Calculated properties

crystal  space group  system  functional  remark  ΔE_sub [eV]
Ag₂HgGeS₄  I4̄2m  Se_S, 1 of 16 replaced  HSE06  doubtful: it includes the strain energy of another functional's geometry  0.07
BaSe₂S  P4̄2₁m  Rb_Ba, 1 of 8 replaced  HSE06  doubtful: it includes the strain energy of another functional's geometry  3.38
FePt₂Ni intermetallic  P4/mmm  Cu_Fe, 1 of 8 replaced  r2SCAN  -  0.36
strontium palladium zinc germanide (SrPdZnGe₂)  I4̄m2  In_Pd, 1 of 5 replaced  HSE06  doubtful: it includes the strain energy of another functional's geometry  1.18
Sb2STe2  R-3m  As substituting for Sb, 1 in 14  MACE-MPA-0+D3(BJ) (machine-learned potential)  -  0.46
Y₂CS  R3̄m  Si_C, 1 of 7 replaced  HSE06  -  0.69
magnesium arsenide (MgAs₂)  I4₁22  Li_Mg, 1 of 16 replaced  vdW-DF  doubtful: it includes the strain energy of another functional's geometry  0.83
calcium magnesium germanide (CaMgGe)  Pnma  P_Ge, 1 of 8 replaced  r2SCAN  -  -0.56
yttrium iron zinc carbide (Y₂FeZnC)  P4/mmm  Cu_Fe, 1 of 6 replaced  GAM  doubtful: it includes the strain energy of another functional's geometry  0.35
GeS₂ (germanium disulphide)  P4₂/nmc  Br_S, 1 of 16 replaced  r2SCAN+rVV10  -  1.07
Mg2Zn6S7Se  P3m1  Cl substituting for S (site 4 of 7), 1 in 21  HSE06  -  2.00
chalcopyrite copper gallium ditelluride  I4̄2d  As_Cu, 1 of 8 replaced  vdW-DF-cx  doubtful: it includes the strain energy of another functional's geometry  1.58
Ga2AlSb3  P31m  Pb substituting for Al, 1 in 6  PBEsol  doubtful  1.05
Nb3Ni5Sb5  C2  Mo substituting for Nb (site 1 of 2), 1 in 6  PBEsol  doubtful: it relaxed to a cell whose proportions differ from the given one's by over 8%  1.48
magnesium mercury selenide (MgHgSe₂)  P1  Li_Hg (site 1 of 2), 1 of 8 replaced  r2SCAN  -  -0.73
zinc carbide (ZnC)  P3̄m1  Si_C, 1 of 18 replaced  rVV10  -  2.94
Ag₃PS₄ (silver orthothiophosphate)  Pmn2₁  Bi_Ag (site 1 of 2), 1 of 12 replaced  WC  doubtful: it includes the strain energy of another functional's geometry  0.51
CrRhAs  P31m  V substituting for Cr, 1 in 9  r2SCAN  not the ground state  -0.18
titanium zinc nitride (Ti₃Zn₃N)  Fd3̄m  Mo_Ti, 1 of 12 replaced  r2SCAN  -  0.94
ilmenite-type ZnSiO3  R-3  Ge substituting for Zn, 1 in 8  HSE06  -  2.80
ScCoSn₄ intermetallic  Fmmm  Zn_Co, 1 of 4 replaced  r2SCAN  doubtful  0.84
HfSi₂ (hafnium disilicide)  C2/c  Ca_Hf, 1 of 10 replaced  PBEsol  -  1.50
La2Ir4AsP3  P-4m2  Pb substituting for As, 1 in 4  MS0  doubtful: it includes the strain energy of another functional's geometry  3.13
zirconium titanium niobium nitride (Zr₂Ti₃NbN₆)  P3m1  Bi_Zr (site 1 of 2), 1 of 8 replaced  HSE06  -  8.22
NiIn₃ intermetallic  P4₂/mnm  Cd_In (6-fold site), 1 of 24 replaced  optPBE-vdW  doubtful: it includes the strain energy of another functional's geometry  -0.14
Ga2PSb  P3m1  S substituting for Sb (site 2 of 2), 1 in 8  PET-MAD-S 1.6 (machine-learned potential)  -  -0.59
Y₃IrPdAgIn₃  P3  Mg_In, 1 of 9 replaced  PBEsol  -  0.48
Ru₃PtGa₄ intermetallic  R3̄m  Cd_Ga (14-fold site), 1 of 16 replaced  r2SCAN  -  1.59
tin silicide (SnSi₂)  P2/m  Al_Si (site 2 of 4), 1 of 16 replaced  PET-OMat-S (machine-learned potential)  -  -0.30
barium magnesium zinc germanide (BaMg₂Zn₂Ge₂)  R3̄m  Sb_Ge, 1 of 8 replaced  r2SCAN+SOC  doubtful  -0.06
indium aluminum arsenide (In₄Al₃As₇)  Imm2  Ge_As (next to 3 Al and 1 In), 1 of 14 replaced  PET-MAD-S 1.6+D3(BJ) (machine-learned potential)  -  1.79
Ag₃SiTe₄  I4̄2m  Br_Te, 1 of 16 replaced  PET-OMat-S (machine-learned potential)  -  -0.75